First-principles data

| Compound | Symmetry | Functional | Remark | Result |
|---|---|---|---|---|
| AcAsSe | Pnma | r2SCAN meta-GGA | - | total magnetic moment 0.00 μB per formula unit |
| Tl3MnI5 | I4/mcm | r²SCAN+U | - | magnetic moment 0.00 μB/formula unit |
| Nb2RuCo3 | P63/mmc | r²SCAN+rVV10 | another spin order may be lower | magnetic moment 4.58 μB/formula unit |
| PtRh2Co3 | P1 | r²SCAN+rVV10 | another spin order may be lower | total spin moment 8.38 μB per formula unit |
| CuNiO2 | R-3m | r²SCAN+SOC | - | total magnetic moment 1.00 μB per formula unit |
| SrCr(PO4)2 | C2/m | r²SCAN+U | - | magnetic moment 2.00 μB/formula unit |
| MgWO4 | P-1 | r2SCAN meta-GGA | - | total magnetic moment 0.00 μB per formula unit |
| K2Mn(SO4)2·2H2O | P-1 | AM05 | in its own antiferromagnetic order | total magnetic moment 0.00 μB/formula unit |